{"compound": "hexagonal V₄C₂SbAs", "space_group": "#187", "method": "r2SCAN", "Sb 5p orbital occupancy per atom": 3.5, "E_F-referenced center of mass of the occupied Sb 5p partial DOS [eV]": -4.32, "As 4s orbital occupancy per atom": 1.6, "E_F-referenced center of mass of the occupied As 4s partial DOS [eV]": -11.96, "As 4p orbital occupancy per atom": 3.6, "E_F-referenced center of mass of the occupied As 4p partial DOS [eV]": -4.21}
{"compound": "orthorhombic La₂Au₃Zn", "space_group": "#69", "method": "r2SCAN", "plasma frequency [eV]": 4.30, "rms band velocity at the Fermi level [×10⁵ m/s]": 5.03, "ρλ [×10⁻¹⁶ Ω m²]": 14.8, "smallest principal plasma frequency [eV]": 3.93, "maximum plasma frequency [eV]": 4.62, "ρλ product along the best axis [×10⁻¹⁶ Ω m²]": 13.3}
{"compound": "tetragonal Zr₅H₈", "space_group": "#87", "method": "PBEsol", "net magnetization [μ_B/atom]": 0.00}
{"compound": "orthorhombic ordered ZnTe₀.₂₅Se₀.₇₅", "space_group": "#25", "method": "G0W0@r2SCAN (with r2SCAN's spin-orbit coupling added)", "theoretical direct bandgap E_g,dir (G0W0 with SOC) [eV]": 2.19, "smallest vertical gap minus band gap by single-shot GW including spin-orbit effects [eV]": 0.00}
{"compound": "monoclinic Cd₂Sn₂AsP₃", "space_group": "#5", "method": "r2SCAN+rVV10", "As quadrupolar coupling constant C_Q (absolute value) [MHz]": 119, "highest NQR transition frequency for As [MHz]": 64.0}
{"compound": "tetragonal Na₂Cd₂OTe₂", "space_group": "#139", "method": "PBEsol", "E_f [eV/atom]": -0.79}
{"compound": "monolayer ZrS3 on Sb(01-12)", "method": "r2SCAN+rVV10", "work of adhesion W_adh for rigid separation [J/m^2]": 0.347, "equilibrium interlayer distance d_eq [angstrom]": 3.54, "contact work function [eV]": 4.24}
{"compound": "cubic ordered Mg₀.₇₅Hg₀.₂₅Te", "space_group": "#215", "system": "[001] axis strained uniaxially by +3%", "method": "HSE06", "V/N [Å^3/atom]": 34.3}